| crystal | space group | case | functional | lowest ω_opt(Γ) (< 0 if imaginary) [cm⁻¹] |
|---|---|---|---|---|
| orthorhombic Cs2Sn2Cl5I | Amm2 | +1% biaxial strain in the (001) plane | MACE-MPA-0 (machine-learned potential) | -96.42 |
| rhombohedral CsBiS2 | R-3m | - | DFT (PBEsol) | 43.55 |
| tetragonal ScGa4N5 | I4/m | - | PET-MAD-S 1.6 (machine-learned potential) | 84.98 |
| hexagonal SrCuGe | P63/mmc | +1.6% biaxial strain in the (11-20) plane | r2SCAN meta-GGA | 64.64 |
| tetragonal In2Ga2AlAs5 | I-4m2 | +0.8% biaxial strain in the (001) plane | HSE06 hybrid DFT | 51.05 |
| NiSi2 | Fm-3m | +1% uniaxial strain along [110] | optB88-vdW | 278.1 |
| cubic K2NaCuF6 | Fm-3m | - | DFT (PBEsol) | -32.19 |
| trigonal Cd2Zn4S3Se3 | P3m1 | +1% biaxial strain in the (10-10) plane, other dimensions held | r2SCAN meta-GGA | 28.31 |